Simulation summary

According to r2SCAN+rVV10, Pm-3m LaPd3(110) on R-3m LiCoO2(10-14) (remark: this method failed a lab check: work of separation) has a work of separation of 1.83 J/m².